| formula | symmetry | method | remark | formation energy [eV/atom] |
|---|---|---|---|---|
| Ag5NiCl12 | P-1 | r2SCAN+U | - | -0.6 |
| Pd2AuSbSn | P3m1 | r2SCAN+SOC | doubtful: it includes the strain energy of another functional's geometry | -0.3 |